- orthorhombic RuY$_{3}$GdI$_{5}$ (No. 39): HSE06 computed band gap 0.5 eV